[VASP (PBEsol with hybrid band edges)] MoS2 grown at 650 °C with anion share 0.7, incorporating 15% WS2 and 10^17.85 phosphorus atoms per cm³ (remark: an upper limit): log10 of the compensating charge per cm³ = 12
[VASP (PBEsol)] GaSb, doped with 10^17.5 cm⁻³ Zn, grown at 425 °C with anion share 0.7 (remark: an upper limit): log10 of the compensating charge per cm³ = 12